First-principles data

compound	space group	theory	result
orthorhombic Rb₂ZnSb₂Te₅	No. 62	HSEsol	calculated direct band gap 1.29 eV; ρ 5.25 g/cm3; signed distance to the hull of all other phases (positive above) -14 meV atom⁻¹
Y2MgSe4	I-42d	HSE06	calculated direct band gap 2.58 eV; bandgap calculated with spin–orbit coupling (SOC) 2.53 eV